orthorhombic InGaSe$_{2}$ (Pmn2$_{1}$) by N12 (remark: doubtful: it relaxed to a cell whose proportions differ from the given one's by over 8%) → mean electron mass 0.29 m_e
orthorhombic Co$_{3}$Pd$_{3}$Pt$_{2}$ (Cmmm) by r2SCAN meta-GGA → shear modulus 83.1 GPa, Young's modulus 219 GPa, Poisson ratio 0.32, density 13.3 g/cm³, hydrostatic bulk modulus 202 GPa, universal anisotropy index 0.93
orthorhombic Ca$_{3}$SnF$_{2}$ (Cmcm) by r2SCAN meta-GGA → shear modulus 28.3 GPa, Young's modulus 70.4 GPa, Poisson ratio 0.24, density 3.35 g/cm³, hydrostatic bulk modulus 44.8 GPa, universal anisotropy index 0.29
rhombohedral Ag$_{3}$SbBr$_{8}$ (R-3m) by r²SCAN+rVV10 → exfoliation energy 14.8 meV/Å², exfoliation energy 68 meV/atom, layer states at Fermi level 0.58 per eV per atom, layer work function 6.51 eV
monoclinic EuOsGeSi (P2$_{1}$/m) by r2SCAN meta-GGA → sizes of spin moments (with spin-orbit coupling, Eu) 6.63 μB
monoclinic HfCl$_{2}$ (P2$_{1}$/m) by r²SCAN+rVV10 → mean electron mass 0.63 m_e
monoclinic Nb$_{2}$Se$_{3}$ (10-1) grown on orthorhombic RuP$_{2}$ (010) by r²SCAN+rVV10 → shortest distance across 2.35 Å, interface dipole -0.34 eV
tetragonal RhIn$_{3}$ (P4$_{2}$/mnm) by r2SCAN meta-GGA → plasma energy (a) 2.4 eV, plasma energy (c) 2.9 eV
orthorhombic Y$_{2}$GaS (Cmcm) by r2SCAN meta-GGA → quadrupole coupling size (S) 5.09 MHz, highest NQR line (S) 2.56 MHz
CrSi/Si (111), with interfacial Ag by r²SCAN with HSE06 band edges (remark: this method failed its lab check) → electron barrier 0.56 eV, hole barrier 0.56 eV
P42/mnm GeO2(100) on I4/mmm CaO2(001) by r²SCAN+rVV10 with HSE06 band edges → valence offset (film less substrate) -2.81 eV, conduction offset (film less substrate) -4.17 eV
monoclinic In$_{2}$Po$_{5}$ (C2/m) by r²SCAN+rVV10 → states at Fermi level with spin-orbit coupling 0.004 per eV per atom